Simulation summary

r²SCAN gives SnGe (space group P63mc) a unit cell volume of 230.0 Å³, a number of formula units Z of 4 and a volume per atom of 28.75 Å³. r2SCAN+U gives rhombohedral UCe3O8 (space group R-3m) a unit cell volume (hexagonal axes) of 488.5 Å³, a number of atoms in the cell of 36 and a volume per atom of 13.57 Å³. r²SCAN gives Mg4Ag5Bi (space group P4/mmm) a unit cell volume of 193.4 Å³ and a number of formula units Z of 1. SevenNet-0 (machine-learned potential) predicts that θ-Al2O3 (space group C2/m) has a unit cell volume of 192.9 Å³, a number of atoms in the cell of 20 and a volume per atom of 9.645 Å³.